DFT results

[r2SCAN] MnP-type palladium monogermanide: vibrational contribution to the free energy at 50 K = 27 meV per atom, vibrational contribution to the free energy at 100 K = 22 meV per atom, vibrational contribution to the free energy at 200 K = 2 meV per atom, vibrational contribution to the free energy at 298 K = -31 meV per atom, vibrational contribution to the free energy at 600 K = -173 meV per atom, vibrational contribution to the free energy at 1000 K = -421 meV per atom
[r2SCAN] TaNiP in No. 11: DOS at the Fermi level = 0.50 per eV per atom
[r²SCAN+rVV10 with HSE06 band edges] Gd₂Sn₂O₇(110) [Fd3̄m] on CaCl₂(010) [Pnnm] (remark: 4f levels left out): valence band offset ΔE_v (positive if lower in CaCl₂) = 0.607 eV, conduction band offset ΔE_c (positive if lower in CaCl₂) = -1.88 eV
[GFN1-xTB (tight binding)] NiSi2 in Fm-3m, -2.25% biaxial strain in the (110) plane: minimum optical phonon frequency ω_min at the Γ point (imaginary modes negative) = 121.8 1/cm